First-principles data

| Formula | Space group | Method | Remark | Bulk over shear modulus | Longitudinal sound speed [km/s] | Transverse sound speed [km/s] | Mean sound speed [km/s] | Debye temperature [K] | Minimum lattice thermal conductivity [W/(m K)] |
|---|---|---|---|---|---|---|---|---|---|
| CuO6SnTe | C2/c, no. 15 | r2SCAN meta-GGA | - | 2.08 | 4.98 | 2.69 | 3.01 | 393 | 1.1 |
| La3NPtTe | P2_1/m, no. 11 | r2SCAN+rVV10 | metallic, and in good metals electrons carry most of the heat | 2.20 | 3.20 | 1.70 | 1.90 | 181 | 0.38 |
| AlCeH2Ir | P6_3/mmc, no. 194 | r2SCAN meta-GGA | metallic, and in good metals electrons carry most of the heat | 2.42 | 4.17 | 2.15 | 2.41 | 298 | 0.81 |
| Ba8GaSn2 | C2/m, no. 12 | r2SCAN meta-GGA | metallic, and in good metals electrons carry most of the heat | 1.65 | 2.52 | 1.46 | 1.62 | 135 | 0.24 |
| NbPt2 | I4/mmm, no. 139 | r2SCAN meta-GGA | metallic, and in good metals electrons carry most of the heat | 3.22 | 4.68 | 2.19 | 2.47 | 290 | 0.79 |
| CoLa2Sr | R3m, no. 160 | r2SCAN meta-GGA | metallic, and in good metals electrons carry most of the heat | 2.79 | 2.62 | 1.29 | 1.45 | 130 | 0.26 |
| olivine-type GeNaO4Sm | - | r2SCAN meta-GGA | - | 2.13 | 5.36 | 2.88 | 3.22 | 393 | 1.0 |
| BiCa2CrO6 | Cmc2_1, no. 36 | r2SCAN+U | - | 2.22 | 4.85 | 2.57 | 2.88 | 351 | 0.93 |
| Sr4CrTaO8 | Cmmm | r2SCAN+U | - | 1.69 | 6.35 | 3.65 | 4.05 | 502 | 1.3 |
| Sr2Zn6In | P-3m1 | r2SCAN meta-GGA | metallic, and in good metals electrons carry most of the heat | 3.34 | 3.44 | 1.59 | 1.79 | 193 | 0.48 |
| BiRbS2 | R-3m, no. 166 | r2SCAN+rVV10 | - | 1.76 | 3.85 | 2.19 | 2.43 | 238 | 0.49 |
| BaCoO6Ru | P312, no. 149 | r2SCAN+U | - | 2.53 | 5.44 | 2.76 | 3.10 | 384 | 1.1 |